DFT results

α-Bi2O3 (P21/c), on the r2SCAN structure | TASK | calculated smallest direct gap: 3.79 eV [lab value: Bi2O3 (β, tetragonal, P-421c): band gap 2.58 eV]
tetragonal La5GaSe8 (I-4) | DFT-HSE06 | calculated smallest direct gap: 2.14 eV | calculated Eg^SOC: 1.67 eV